DFT results

We ran hybrid DFT (HSE06) on Au3Zn2Al in Cmmm and found that its enthalpy of formation is -0.29 eV atom⁻¹.
When Co3FeS4 in P-43m is calculated with DFT (r2SCAN), the density of electronic states at εF is 0.37 per eV per atom.
We ran r²SCAN+rVV10 on the (100) surface of InAlSb2 in P-4m2 and found that its semilocal electron affinity χ = E_vac − EC is 3.78 eV and its surface semilocal ionization energy is 4.83 eV.
When orthorhombic potassium thiocyanate is calculated with DFT (r2SCAN), the dNN(C–N) is 1.18 angstrom, the dNN(C–S) is 1.63 angstrom and the dNN(K–N) is 2.96 angstrom.